First-principles data

| Compound | Space group | Functional | Static birefringence Δn (IPA) | Independent-particle refractive index in the long-wavelength limit |
|---|---|---|---|---|
| Na3Ag3W2O6F6 | R-3 | r²SCAN with independent particles and HSE06's gap, at long wavelengths | 0.152 | 1.85 |